DFT results

* CaS3O10 (P21/c), electrons: r²SCAN + spin-orbit coupling 900 K Seebeck coefficient when doped to 1e+18 carriers per cubic centimeter -646 μV K⁻¹, 900 K Seebeck coefficient when doped to 1e+19 carriers per cubic centimeter -448 μV K⁻¹, 900 K Seebeck coefficient when doped to 1e+20 carriers per cubic centimeter -252 μV K⁻¹, 900 K Seebeck coefficient when doped to 1e+21 carriers per cubic centimeter -74 μV K⁻¹
* FeHfI6 (P-31c, no. 163): r²SCAN+rVV10 V/N 36 Å³/atom